Computed values

Compound  Symmetry  Method  Result
SnO2  P-3m1  PBEsol+D3  unit cell volume 39.04 Å³; number of formula units Z 1
Ta3Fe  Fm-3m, no. 225  PET-OMat-S (machine-learned potential)  unit cell volume 258.6 Å³; number of formula units Z 4
InBr  Cmcm  PET-OMATPES (a learned potential that was trained on r2SCAN), at its own relaxed structure and not DFT's  unit cell volume (8 atoms) 262.6 Å³
Fe6CoSi  R-3m, no. 166  DFT-r2SCAN  unit cell volume (hexagonal axes, 24 atoms) 275.3 Å³; volume per atom 11.47 Å³
Ta2Te  P4/nmm, no. 129  r2SCAN+rVV10  unit cell volume 129.6 Å³; number of atoms in the cell 6; volume per atom 21.60 Å³
Pd4Ag3  I4/mmm, no. 139  PET-OMat-S (machine-learned potential)  unit cell volume (14 atoms) 227.8 Å³
SnGe4S5  Immm, no. 71  DFT-PBEsol  unit cell volume 398.5 Å³; number of formula units Z 2
SnSi5  Imm2, no. 44  PET-OMAD-S (machine-learned potential)  unit cell volume 264.4 Å³; number of formula units Z 2
Ba2LaAg2  Cmmm, no. 65  DFT-r2SCAN  unit cell volume 740.6 Å³; number of atoms in the cell 20; volume per atom 37.03 Å³
Co2Pd2Cu3  Imm2, no. 44  DFT-PBEsol  unit cell volume (Z = 2) 170.0 Å³
NiSiP  P213, no. 198  DFT-r2SCAN  unit cell volume 167.5 Å³; number of formula units Z 4
lorandite (TlAsS2)  -  HSEsol  unit cell volume (Z = 8) 818.6 Å³; volume per atom 25.58 Å³
ScYTa2O8  P2, no. 3  DFT-r2SCAN  unit cell volume (12 atoms) 146.0 Å³
MoAl5  P6322, no. 182  PET-OMat-S (machine-learned potential)  unit cell volume (Z = 2) 184.5 Å³; volume per atom 15.37 Å³
Ti4CN3  C2/m  DFT-PBEsol  unit cell volume 151.0 Å³; number of formula units Z 2; volume per atom 9.436 Å³
Sr2Fe2O5  Pmmm, no. 47  r2SCAN+U  unit cell volume (Z = 1) 115.7 Å³